Calculated properties

crystal, symmetry, case, functional, remark, result, experiment
La4AgPdNi6As8, I-42m, -, PBEsol+DMFT, -, Sommerfeld parameter γ 23.58 mJ/(mol K²), -
ordered AgTe0.5Se1.5, Immm, -, r2SCAN, -, E above hull 14 meV atom⁻¹; atomisation energy per atom 2.67 eV atom⁻¹; N(E_F) 0.26 per eV per atom; γ_bare 1.86 mJ/(mol K²); D_calc 7.06 g cm⁻³; spin-orbit-corrected formation energy per atom -0.064 eV atom⁻¹, -
Pt3AuB, C2/m, -, r2SCAN, -, E above hull 0.0 meV atom⁻¹; atomisation energy per atom 5.54 eV atom⁻¹; N(E_F) 0.31 per eV per atom; γ_bare 3.65 mJ/(mol K²); D_calc 18.02 g cm⁻³; spin-orbit-corrected formation energy per atom -0.183 eV atom⁻¹, -
Y2GaSi2, P4/mbm, -, r2SCAN, -, E above hull 66 meV atom⁻¹; atomisation energy per atom 4.82 eV atom⁻¹; N(E_F) 0.34 per eV per atom; γ_bare 4.00 mJ/(mol K²); D_calc 4.91 g cm⁻³, -
MgSnTeO6, P-31c, -, r2SCAN, -, C_V at 50 K 13.5 J/(mol K); C_V at 100 K 49.5 J/(mol K); C_V at 200 K 118.8 J/(mol K); C_V at 298 K 160.2 J/(mol K); C_V at 600 K 204.3 J/(mol K); C_V at 1000 K 216.9 J/(mol K), -
HfPd2Zn3, P6/mmm, -, r2SCAN, -, E above hull 36 meV atom⁻¹; atomisation energy per atom 3.64 eV atom⁻¹; N(E_F) 0.57 per eV per atom; γ_bare 8.10 mJ/(mol K²); D_calc 10.36 g cm⁻³; spin-orbit-corrected formation energy per atom -0.480 eV atom⁻¹, -
Ti6Nb2Pd, P-1, -, r2SCAN, -, E above hull 66 meV atom⁻¹; atomisation energy per atom 5.09 eV atom⁻¹; N(E_F) 1.23 per eV per atom; γ_bare 26.01 mJ/(mol K²); D_calc 6.31 g cm⁻³, -
La2FeCuC, P4/mmm, -, r2SCAN, -, E above hull 69 meV atom⁻¹; atomisation energy per atom 4.92 eV atom⁻¹; N(E_F) 0.58 per eV per atom; γ_bare 6.80 mJ/(mol K²); D_calc 6.45 g cm⁻³, -
Zr2CoSi2, Immm, -, PBEsol+DMFT, -, Sommerfeld parameter γ 8.050 mJ/(mol K²), -
MoNiPt2, Pmmm, -, r2SCAN, -, E above hull 47 meV atom⁻¹; atomisation energy per atom 5.65 eV atom⁻¹; N(E_F) 0.73 per eV per atom; γ_bare 6.84 mJ/(mol K²); D_calc 16.07 g cm⁻³; spin-orbit-corrected formation energy per atom -0.238 eV atom⁻¹, -
U3Sb4, I-43d, -, r²SCAN+rVV10, -, E above hull 29 meV atom⁻¹; atomisation energy per atom 4.76 eV atom⁻¹; N(E_F) 0.65 per eV per atom; γ_bare 10.78 mJ/(mol K²); D_calc 10.22 g cm⁻³; spin-orbit-corrected formation energy per atom -0.601 eV atom⁻¹, "formation enthalpy = -451.9 kJ/mol (298.15 K, direct reaction calorimetry)"
Y2RuFeZn, Imm2, -, PBEsol+DMFT, -, Sommerfeld parameter γ 44.985 mJ/(mol K²), -
Zr4SiC2Sb, P-6m2, -, r2SCAN, -, E above hull 102 meV atom⁻¹; atomisation energy per atom 6.51 eV atom⁻¹; N(E_F) 0.47 per eV per atom; γ_bare 8.80 mJ/(mol K²); D_calc 6.55 g cm⁻³; spin-orbit-corrected formation energy per atom -0.858 eV atom⁻¹, -
YbPdSn2, Cmcm, -, r2SCAN, -, E above hull 0.0 meV atom⁻¹; atomisation energy per atom 3.86 eV atom⁻¹; N(E_F) 0.49 per eV per atom; γ_bare 4.64 mJ/(mol K²); D_calc 9.46 g cm⁻³; spin-orbit-corrected formation energy per atom -0.692 eV atom⁻¹, -
CoNi3, R-3m, -, PBEsol+DMFT, -, Sommerfeld parameter γ 65.52 mJ/(mol K²), -
Sr4La4Al6WSiO24, R3, -, "r²SCAN, harmonic", -, "upper edge divided by lower edge of the lowest-frequency gap in the r2SCAN phonon spectrum (set to 1 without a gap) 1.01; DFT-r2SCAN zero point energy 69.3 meV atom⁻¹; S_vib(298 K, r2SCAN) 732 J/(mol K)", -
Si7C5, P31m, -, PET-OMAD-S (machine-learned potential), -, average linear thermal expansion coefficient at 300 K 2.957 ×10⁻⁶ K⁻¹; average Grüneisen parameter at 300 K 0.746; molar heat capacity at constant pressure and 300 K 181.2 J/(mol K); entropy S at T = 298.15 K 124.7 J/(mol K), -
Ni3GeSe4, Pc, -, PBEsol+DMFT, -, Sommerfeld parameter γ 25.032 mJ/(mol K²), -
Hf2Pd9Pt, P4/mmm, -, r2SCAN, -, E above hull 53 meV atom⁻¹; atomisation energy per atom 5.22 eV atom⁻¹; N(E_F) 0.53 per eV per atom; γ_bare 14.9 mJ/(mol K²); D_calc 13.42 g cm⁻³; spin-orbit-corrected formation energy per atom -0.612 eV atom⁻¹, -
Cu5O2(AsO4)2, P-1, -, "harmonic phonons (r²SCAN+U, with PBEsol+U's Born charges)", -, r2SCAN+U top-to-bottom frequency ratio of the first phonon gap (1 if gapless) 1.03; zero-point energy (r2SCAN+U) 69.1 meV atom⁻¹; vibrational entropy at 298 K (r2SCAN+U) 350 J/(mol K); phonon heat capacity at 298 K in the harmonic approximation (r2SCAN+U) 318 J/(mol K), -
CuCrTiS4, P2/m, -, r2SCAN, -, E above hull 81 meV atom⁻¹; atomisation energy per atom 4.48 eV atom⁻¹; N(E_F) 0.019 per eV per atom; γ_bare 0.28 mJ/(mol K²); D_calc 4.11 g cm⁻³, "CuCrTiS4 (spinel, Fd-3m): density = 3.93 g/cm³ (X-ray density)"
La8CoNiRh2, Cmmm, -, r2SCAN, -, E above hull 66 meV atom⁻¹; atomisation energy per atom 4.63 eV atom⁻¹; N(E_F) 0.82 per eV per atom; γ_bare 23.3 mJ/(mol K²); D_calc 6.12 g cm⁻³, -
Ni2Zn2Ge, P-3m1, -, r2SCAN, -, E above hull 17 meV atom⁻¹; atomisation energy per atom 3.45 eV atom⁻¹; N(E_F) 0.41 per eV per atom; γ_bare 4.85 mJ/(mol K²); D_calc 7.92 g cm⁻³, -
Sc3MoAl8, R3m, -, r2SCAN, -, E above hull 71 meV atom⁻¹; atomisation energy per atom 4.29 eV atom⁻¹; N(E_F) 0.44 per eV per atom; γ_bare 12.5 mJ/(mol K²); D_calc 3.64 g cm⁻³, -
ScAsS3, P21/m, -, "r²SCAN+rVV10, harmonic, at constant volume", -, r2SCAN harmonic phonon heat capacity at 298 K 113.0 J/(mol K), -
FeP2, Immm, -, PBEsol+DMFT, -, Sommerfeld parameter γ 2.379 mJ/(mol K²), -
Cr4CoNiB4, Pmmm, "+2% (100) biaxial strain, out-of-plane dimension fixed", PBEsol+DMFT, -, Sommerfeld parameter γ 24.88 mJ/(mol K²), -
YGa2Al, Cmcm, -, r2SCAN, -, E above hull 77 meV atom⁻¹; atomisation energy per atom 3.85 eV atom⁻¹; N(E_F) 0.22 per eV per atom; γ_bare 2.08 mJ/(mol K²); D_calc 5.50 g cm⁻³, -
V6W5Al, Immm, -, r2SCAN, -, E above hull 38 meV atom⁻¹; atomisation energy per atom 6.07 eV atom⁻¹; N(E_F) 0.71 per eV per atom; γ_bare 20.2 mJ/(mol K²); D_calc 12.04 g cm⁻³; spin-orbit-corrected formation energy per atom -0.111 eV atom⁻¹, -
Si0.36C0.29H0.35 glass (2.078 g/cm3), -, -, r²SCAN+rVV10, a learned potential made the glass, S_vib at T = 300 K 1.086 k_B per atom; vibrational zero-point energy 146 meV atom⁻¹, -
Nb4InC2As, P-6m2, -, r2SCAN, -, E above hull 13 meV atom⁻¹; atomisation energy per atom 6.41 eV atom⁻¹; N(E_F) 0.42 per eV per atom; γ_bare 7.92 mJ/(mol K²); D_calc 8.03 g cm⁻³, -
Ru2PtPd, P4/mmm, lattice fixed to that of Fe2PtPd, PBEsol+DMFT, -, Sommerfeld parameter γ 15.748 mJ/(mol K²), -